Computed values

Task: estimate the r2SCAN+rVV10 result for a disordered solid solution of Pb$_{0.938}$Ni$_{0.062}$S (Fm$\bar{3}$m).
Answer: E$_{form}$ -0.62 eV/atom